DFT results

At the r²SCAN+rVV10 level, AuCeBaSe3 [Cmcm] shows a convex hull distance ΔE_hull of 0.0 meV atom⁻¹, a cohesive energy E_c of 4.85 eV/atom, a density ρ of 7.08 g/cm3 and a heat of formation with spin-orbit effects included of -1.760 eV/atom.

According to r²SCAN+rVV10, AuCsP2S7 [C2/c] has a convex hull distance ΔE_hull of 0.0 meV atom⁻¹, a cohesive energy E_c of 3.52 eV/atom, a density ρ of 3.56 g/cm3 and a heat of formation with spin-orbit effects included of -0.506 eV/atom.

At the r²SCAN+U+rVV10 level, VRb2Cl5F [I4mm] shows a convex hull distance ΔE_hull of 4 meV atom⁻¹ and a density ρ of 3.03 g/cm3.

According to r²SCAN+rVV10, CuSiF6·4H2O [P21/c] has a convex hull distance ΔE_hull of 0.0 meV atom⁻¹, a cohesive energy E_c of 4.06 eV/atom and a density ρ of 2.75 g/cm3. In experiments on CuSiF6·4H2O (P21/c), the density is 2.56 g/cm³ (monoclinic, 298 K).

According to r²SCAN+U, Fe2Si2O7 [P21/c] has a convex hull distance ΔE_hull of 124 meV atom⁻¹ and a density ρ of 2.80 g/cm3.

According to r²SCAN+rVV10, C10H10N2O6 [P21/c] has a convex hull distance ΔE_hull of 226 meV atom⁻¹, a cohesive energy E_c of 5.00 eV/atom and a density ρ of 1.72 g/cm3.

According to r²SCAN+rVV10, TaC2H6TeCl5 [Cmc21] has a convex hull distance ΔE_hull of 48 meV atom⁻¹, a cohesive energy E_c of 3.87 eV/atom, a density ρ of 3.30 g/cm3 and a heat of formation with spin-orbit effects included of -0.741 eV/atom.

According to r²SCAN+U, PuIn2Cl6 [P21/c] has a convex hull distance ΔE_hull of 147 meV atom⁻¹ and a density ρ of 3.84 g/cm3.

At the r²SCAN+rVV10 level, PoCl [C2/m] shows a convex hull distance ΔE_hull of 19 meV atom⁻¹, a cohesive energy E_c of 2.45 eV/atom, a density ρ of 6.64 g/cm3 and a heat of formation with spin-orbit effects included of -0.546 eV/atom.

At the r²SCAN+U level, PuF3 [P63/mmc] shows a convex hull distance ΔE_hull of 15 meV atom⁻¹ and a density ρ of 9.53 g/cm3. When it is measured, the density is 9.488 g/cm³.

According to DFT (r2SCAN), LaF3 [Pmmn] has a convex hull distance ΔE_hull of 95 meV atom⁻¹, a cohesive energy E_c of 6.06 eV/atom and a density ρ of 6.42 g/cm3. In experiments on LaF3 (P-3c1), the cohesive energy is 6.13 eV per atom (heats of formation) and the density is 5.9 g/cm³ (293 K).

At the r²SCAN+rVV10 level, C12H14Cl2O4 [C2/c] shows a convex hull distance ΔE_hull of 267 meV atom⁻¹, a cohesive energy E_c of 4.63 eV/atom and a density ρ of 1.51 g/cm3.

According to r²SCAN+rVV10, YbPrSe3 [Cmcm] (remark: One compound that might be among its lowest competing phases, Pr4Yb11Se22 (structure by analogy, space group C2/m, with 37 atoms in its primitive cell), went uncalculated, so the energy above the hull may be too low) has a convex hull distance ΔE_hull of 31 meV atom⁻¹.

At the r²SCAN+U+rVV10 level, Ti3SeBr4Cl3 [P3] shows a convex hull distance ΔE_hull of 14 meV atom⁻¹ and a density ρ of 3.80 g/cm3.

At the r²SCAN+U level, NpSr3O6 [R-3] shows a convex hull distance ΔE_hull of 0.0 meV atom⁻¹ and a density ρ of 5.70 g/cm3.

According to DFT (r2SCAN), syngenite (K2Ca(SO4)2·H2O) has a convex hull distance ΔE_hull of 0.0 meV atom⁻¹, a cohesive energy E_c of 4.49 eV/atom and a density ρ of 2.60 g/cm3. In the lab, it shows a density of 2.603 g/cm³ (syngenite).